Calculated properties

r2SCAN predicts that Sr₃AuIn in C2/m, monoclinic has an interband ε2 (3 eV) of 3.4 and an interband ε2 (5 eV) of 3.6.
r²SCAN+rVV10 shifted to the HSE06 gap predicts that Rb₂MnCrS₄ in Fddd, orthorhombic has a calculated onset above band gap of 0.44 eV, an onset of direct absorption at 10 per μm of 2.48 eV, a direct absorption at 589 nm of 0.42 per μm and an efficiency of an ideal solar cell 0.5 μm thick by direct absorption of 15.4 %.
In the lab, GaSb0.75As0.25 (alloy, F-43m) shows a thermal conductivity of 0.058 W/(cm K) (ceramic, 300 K, total, hot pressed). r²SCAN+rVV10 predicts that ordered GaSb₀.₇₅As₀.₂₅ in I-42m, tetragonal has a lattice thermal conductivity along a at 300 K by the Boltzmann equation in r2SCAN of 22.94 W/(m K), a lattice thermal conductivity along b at 300 K by the Boltzmann equation in r2SCAN of 22.94 W/(m K), a lattice thermal conductivity along c at 300 K by the Boltzmann equation in r2SCAN of 19.94 W/(m K), a free path beyond which half of the heat is carried at 300 K by the Boltzmann equation in r2SCAN of 255.9 nm, a mean lattice thermal conductivity with one isotope of each element at 300 K by the Boltzmann equation in r2SCAN of 22.28 W/(m K) and a share of the heat-carrying phonons' scattering that is by four-phonon collisions at 300 K by the Boltzmann equation in r2SCAN of 12.0 %.
r²SCAN+rVV10 gives the TaN (100)–WSe₂ monolayer interface a spacing of 2.883 Å, a work function of the contact of 3.120 eV and a change of vacuum level on adding the sheet of 0.814 eV.
PBEsol+DMFT gives Pt₆Pd₂Cu in P-6m2, hexagonal a largest lasting moment of a d shell in the paramagnet of 0.088 μB and a largest instantaneous moment of a d shell of 0.743 μB.
r²SCAN+U gives CdNi₂TeO₆ in R3, rhombohedral an electron density of states mass of 0.32 m_e, an effective density of conduction states at 300 K of 4.5e+18 per cm³, a distance to the next conduction band of its spin of 1.97 eV, a distance to the conduction bottom of the other spin of 0.00 eV, a hole mass of 5.9 m_e and a hole density of states mass of 9.4 m_e.
r²SCAN+rVV10 predicts that SrIn₂S₄ in Cccm, orthorhombic has a vibrational free energy (50 K) of 33 meV/atom, a vibrational free energy (100 K) of 29 meV/atom, a vibrational free energy (200 K) of 9 meV/atom, a vibrational free energy (298 K) of -21 meV/atom, a vibrational free energy (600 K) of -155 meV/atom and a vibrational free energy (1000 K) of -392 meV/atom.
r2SCAN predicts that Y₂MnZnC in P4/mmm, tetragonal (remark: With all its spins parallel, the crystal lies 246 meV per spin above this order in r2SCAN, which is far more than in the model. So its spins don't follow the model, and none of these values can be relied on) has a Neel temperature of 825 K, a mean field temperature of 1150 K and a magnon bandwidth of 307 meV.
revPBE+D3 gives DyCuGe in P6₃mc, hexagonal a formation energy of -0.72 eV per atom.
HSE06 predicts that Pt₂AuZn₃ in P4/mmm, tetragonal (pressurized to 1.5 GPa) has a lowest optical phonon at the zone centre (negative if imaginary) of 45.64 cm⁻¹.
r2SCAN predicts that a dilute V solute in Tm6Cu16Al7 in Fm-3m (remark: it replaces Cu; with a chemical potential of -0.22 eV for the replaced atom) has a heat of solution from its element of 0.60 eV.
r²SCAN+U predicts that Ca₂Co₃O₈ in P-1, triclinic has a shear modulus of 61 GPa and a Young's modulus of 160 GPa.
r²SCAN+rVV10 gives BaSrAsBr in R3m a field gradient Vzz (Ba) of 3.19 ×10²¹ V/m², a field gradient's asymmetry (Ba) of 0.00, a quadrupole coupling size (Ba) of 18.2 MHz, a highest NQR line (Ba) of 9.09 MHz, a field gradient Vzz (Sr) of 4.11 ×10²¹ V/m² and a field gradient's asymmetry (Sr) of 0.00.
r2SCAN gives Ta₇Mo₅ in P4/mmm, tetragonal a resistivity at 300 K of a square wire 8 nm wide in r2SCAN of 17.6 μΩ cm.
HSE06 predicts that the Sr 3d5/2 level in Sr₂Zn₂Sb₃ in C2/m, monoclinic has a binding energy from the valence band top of 132.67 eV.
SevenNet-l3i5 (machine-learned potential) gives Sr₃CaZr₄O₁₂ in P-42m, tetragonal a volume of 14.2 Å³ per atom.